Simulation summary

C14H6Br2O2 (P-1), at p = 2 GPa; HSE06+D3(BJ) (remark: doubtful); electron effective mass 2.86 m_e
CuMgFeF6 (P42nm); r2SCAN+U; electron effective mass 5.60 m_e
TaHf2Ge6 (C222); DFT-r2SCAN; plasma frequency 4.66 eV; rms Fermi velocity 7.37 ×10⁵ m/s; resistivity times mean free path 17.6 ×10⁻¹⁶ Ω m²; lowest plasma frequency 4.40 eV; highest plasma frequency 4.80 eV; resistivity times mean free path along best axis 16.2 ×10⁻¹⁶ Ω m²
InRhTi2 (P4/mmm); DFT-r2SCAN; shear modulus 70.0 GPa; Young's modulus 178 GPa; Poisson ratio 0.27; density 7.64 g/cm³; hydrostatic bulk modulus 131 GPa; universal anisotropy index 0.29